First-principles data

[r²SCAN] YRe2AlC (Cmcm): unit cell volume (20 atoms) = 322.0 Å³
[r²SCAN] LuY2Co9 (R-3m): cell volume V (hexagonal axes, 36 atoms) = 520.7 Å³